First-principles data

Formula & Symmetry & Case & observed & Theory & Remark & Result \\
\hline
Li3Sb & Fm-3m & +1.6% biaxial strain in the (001) plane, other dimensions held & - & DFT-LDA & - & hole mass (harmonic mean over directions) 0.279 m_e; energy relative to the unstrained cell 2.015 meV/atom; mean in-plane stress, positive in tension 1.217 GPa \\
KMgAs & P4/nmm & - & - & LDA (VWN) & doubtful & hole mass (harmonic mean over directions) 0.625 m_e \\
GeSi5 & Imm2 & +3.6% shear strain between [100] and [001] & - & DFT (PBEsol) & doubtful: the gap is so narrow that the bands may be inverted & hole mass (harmonic mean over directions) 0.205 m_e \\
ordered Ba$_{0.25}$Sr$_{0.75}$Cl$_2$ & Pm-3m, cubic & - & - & DFT (PBE) & - & hole mass (harmonic mean over directions) 1.148 m_e; energy of mixing from SrCl2 and BaCl2 in the Fm-3m structure 5.851 meV/atom \\
rutile stannic oxide & P4$_2$/mnm, tetragonal & at 3 gigapascals & - & vdW-DF-cx & - & hole mass (harmonic mean over directions) 1.447 m_e \\
Na$_2$CO$_3$ (soda ash) & C2/m, monoclinic & - & - & r2SCAN meta-GGA & doubtful & hole mass (harmonic mean over directions) 2.983 m_e \\
ZnSiN$_2$ (zinc silicon nitride) & R3m, rhombohedral & biaxial ε$_∥$ = +1.5%, (0001) plane & - & PBE+D3(BJ) & - & hole mass (harmonic mean over directions) 0.525 m_e; shear modulus (Hill average) 88.15 GPa; Young's modulus (Hill average) 224.1 GPa; elastic constant C11 299.5 GPa; elastic constant C12 102.0 GPa \\
Ge$_2$Pb$_4$SSe$_4$Te & Amm2, orthorhombic & at the lattice parameters of Pb$_4$Sn$_2$Se$_4$TeS & - & RPBE & - & hole mass (harmonic mean over directions) 0.251 m_e \\
ringwoodite (dimagnesium silicate) & - & under uniaxial strain of +2.4% in the [001] direction, other dimensions fixed & - & DFT (PBEsol) & doubtful & hole mass (harmonic mean over directions) 4.817 m_e \\
beta-carborundum & - & [110] axis strained uniaxially by -2% & unstrained SiC (3C, F-43m): hole mass = 0.45 m_e & revPBE+D3(BJ) & doubtful & hole mass (harmonic mean over directions) 0.514 m_e \\
C$_2$SiZr & P6$_3$mc, hexagonal & - & - & r2SCAN meta-GGA & - & hole mass (harmonic mean over directions) 0.726 m_e \\
ordered In$_{0.8}$Ga$_{0.2}$P & Imm2, orthorhombic & - & - & DFT (PBEsol) & - & hole mass (harmonic mean over directions) 0.132 m_e \\
frankdicksonite (barium difluoride) & - & - & shear modulus = 25.1 GPa (frankdicksonite, 298 K), Young's modulus = 66.03 GPa (surface modulus of uncoated optical substrate), C11 = 91.99 GPa (single crystal, 298 K), C12 = 41 GPa (frankdicksonite, single crystal, 298 K) & DFT (PBEsol) & - & hole mass (harmonic mean over directions) 3.431 m_e; shear modulus (Hill average) 25.92 GPa; Young's modulus (Hill average) 68.33 GPa; elastic constant C11 96.61 GPa; elastic constant C12 45.50 GPa \\
Cs$_2$F$_2$GaH$_4$Li & C2/m, monoclinic & [001] axis strained uniaxially by -1% & - & PBE+D4 & doubtful & hole mass (harmonic mean over directions) 0.927 m_e \\
lead cadmium sulfide (Pb$_3$CdS$_4$) & R-3m, rhombohedral & biaxial ε$_∥$ = +2%, (0001) plane & - & DFT-LDA & - & hole mass (harmonic mean over directions) 0.220 m_e; energy relative to the unstrained cell 5.568 meV/atom; mean in-plane stress, positive in tension 1.890 GPa \\
ordered Sc$_{0.5}$In$_{0.5}$N & P-4m2, tetragonal & - & - & WC & - & hole mass (harmonic mean over directions) 1.110 m_e \\